Within DFT (r2SCAN), a random alloy of Hf0.5Zn0.5Rh (space group Pm-3m) is found to have a mean nearest neighbour distances (Hf–Rh) of 2.72 Å and a mean nearest neighbour distances (Zn–Rh) of 2.69 Å.

A disordered solid solution of Co21GaTiB6 (space group Fm-3m) was studied in DFT (r2SCAN), where its mean nearest neighbour distances (Co–Ga) equals 2.38 Å and its mean nearest neighbour distances (Co–Ti) equals 2.39 Å.

Within r2SCAN+rVV10, a disordered solid solution of Sn0.939Si0.061Se2 (space group P-3m1) is found to have a mean nearest neighbour distances (Sn–Se) of 2.71 Å and a mean nearest neighbour distances (Si–Se) of 2.52 Å.

Within r2SCAN+rVV10, a disordered solid solution of Zn0.933Cr0.067Te (space group F-43m) is found to have a mean nearest neighbour distances (Zn–Te) of 2.63 Å and a mean nearest neighbour distances (Cr–Te) of 2.69 Å.